* IrPdSi2 (010) (P21/m, monoclinic), 3.5 Å thick layer: r2SCAN density of states within about 0.2 eV of the Fermi level 0.478 states/eV per atom
* Nb6MoRu (I4/mmm, tetragonal), shear strain of +1.2% between the [110] and [001] directions: LDA density of states within about 0.2 eV of the Fermi level 0.651 states/eV per atom
* HfZrSe2Te2 (P-3m1): HSE06+D3(BJ) density of states within about 0.2 eV of the Fermi level 0.191 states/eV per atom, shear modulus (Hill average) 30.77 GPa, Young's modulus (Hill average) 73.02 GPa, elastic constant C11 101.3 GPa, elastic constant C12 16.14 GPa, elastic constant C13 13.96 GPa
* Ni5Sn (C2/m, monoclinic): r2SCAN density of states within about 0.2 eV of the Fermi level 1.200 states/eV per atom
* Zn2RhCu (P4mm, tetragonal): optB88-vdW density of states within about 0.2 eV of the Fermi level 0.435 states/eV per atom, mean Fermi velocity 5.230 10⁵ m/s
* Fe8PtNi (P3m1, trigonal): rMS-RPBEl density of states within about 0.2 eV of the Fermi level 1.025 states/eV per atom, spin polarisation near the Fermi level -68.85 %, largest spin moment on one atom 2.864 μB
* AuZn4 (Immm), on the lattice of AuAg4: PBEsol density of states within about 0.2 eV of the Fermi level 0.329 states/eV per atom
* Mo6PtGa (Pm-3, cubic): OFR2 (remark: doubtful) density of states within about 0.2 eV of the Fermi level 0.689 states/eV per atom
* L12 TiRh3 (111), 11.0 Å thick layer: optB88-vdW density of states within about 0.2 eV of the Fermi level 1.023 states/eV per atom
* ZrPtNiZn (I-4m2, tetragonal): r2SCAN density of states within about 0.2 eV of the Fermi level 0.596 states/eV per atom, mean Fermi velocity 4.802 10⁵ m/s
* Co3PtN (Pm-3m): HSE06 density of states within about 0.2 eV of the Fermi level 0.211 states/eV per atom, spin polarisation near the Fermi level -51.34 %, elastic constant C11 103.7 GPa, elastic constant C12 137.1 GPa, elastic constant C44 66.11 GPa, largest spin moment on one atom 2.029 μB
* Pt2Te (P63/mmc), (11-20) surface, 7.8 Å film: HSE06 density of states within about 0.2 eV of the Fermi level 0.380 states/eV per atom
* CaScGe2 (Amm2, orthorhombic), fixed YScGe2 cell: HSE06 density of states within about 0.2 eV of the Fermi level 0.459 states/eV per atom, mean Fermi velocity 4.515 10⁵ m/s
* CaVO2H (P4/mmm, tetragonal): r2SCAN+rVV10 (remark: not the ground state; doubtful) density of states within about 0.2 eV of the Fermi level 0.393 states/eV per atom
* Ti4WCu3 (P4/mmm, tetragonal): r2SCAN density of states within about 0.2 eV of the Fermi level 0.778 states/eV per atom, spin polarisation near the Fermi level 1.43 %, largest spin moment on one atom 0.763 μB
* CaMg2AgSi (I4mm, tetragonal): PBEsol density of states within about 0.2 eV of the Fermi level 0.422 states/eV per atom
* Ta2WVC4 (Amm2, orthorhombic): r2SCAN+SOC density of states within about 0.2 eV of the Fermi level 0.651 states/eV per atom
* Pd2Al (Pnma), (001) surface, 3.9 Å film: HSE06 (remark: doubtful) density of states within about 0.2 eV of the Fermi level 0.311 states/eV per atom
* Ta2NbVC3 (Cm): PBEsol density of states within about 0.2 eV of the Fermi level 0.445 states/eV per atom
* Ta3Cr (110) (P4/mmm, tetragonal), 8.9 Å thick layer: r2SCAN density of states within about 0.2 eV of the Fermi level 0.900 states/eV per atom
* CoPdSi (100) (P4/nmm, tetragonal), 14.0 Å thick layer: BEEF-vdW density of states within about 0.2 eV of the Fermi level 0.811 states/eV per atom, spin polarisation near the Fermi level -33.52 %, largest spin moment on one atom 0.996 μB
* NbW2Mo4 (C2/m, monoclinic), ε_[001] = +1.6%, uniaxial: r2SCAN density of states within about 0.2 eV of the Fermi level 0.463 states/eV per atom, uniaxial stress, positive in tension 4.419 GPa
* TiTaMo2 (F-43m): r2SCAN density of states within about 0.2 eV of the Fermi level 1.079 states/eV per atom, mean Fermi velocity 5.326 10⁵ m/s, Drude plasma energy (mean over directions) 7.603 eV, resistivity times mean free path, ρλ (mean over directions) 5.155 10⁻¹⁶ Ω m²
* D03 Fe3Al, +1% isotropic strain within the (111) plane: r2SCAN density of states within about 0.2 eV of the Fermi level 0.889 states/eV per atom, mean Fermi velocity 3.087 10⁵ m/s, spin polarisation near the Fermi level -62.53 %, largest spin moment on one atom 2.681 μB; vs measured: unstrained Fe3Al (D03, Fm-3m): ordered moment 1.46 μB (for Fe, Fe1 site)
* CrWPt6 (P-6m2, hexagonal): r2SCAN-L density of states within about 0.2 eV of the Fermi level 1.033 states/eV per atom, spin polarisation near the Fermi level 27.55 %, largest spin moment on one atom 3.222 μB
* Zr2NbB4 (Immm), on the lattice of Ti2NbB4: WC density of states within about 0.2 eV of the Fermi level 0.341 states/eV per atom
* L12 Pt3Ni, shear strain of +6.75% between the [110] and [001] directions: r2SCAN+SOC density of states within about 0.2 eV of the Fermi level 1.082 states/eV per atom, largest spin moment on one atom 0.985 μB, largest orbital moment on one atom, in size 0.053 μB
* TiNb5Ga2C2 (Amm2, orthorhombic): HSE06 density of states within about 0.2 eV of the Fermi level 0.363 states/eV per atom
* V2PdAsS4 (P-3m1, trigonal): LDA density of states within about 0.2 eV of the Fermi level 0.497 states/eV per atom
* YPd2Al (R-3m, rhombohedral): HSEsol density of states within about 0.2 eV of the Fermi level 0.452 states/eV per atom, mean Fermi velocity 6.880 10⁵ m/s
* Ti6BP2 (10-10) (P-62m, hexagonal), 16.9 Å thick layer: HSE06 density of states within about 0.2 eV of the Fermi level 0.446 states/eV per atom
* Sc5RhPd4 (P4/mmm, tetragonal), +1% isotropic strain within the (100) plane: r2SCAN-L density of states within about 0.2 eV of the Fermi level 0.632 states/eV per atom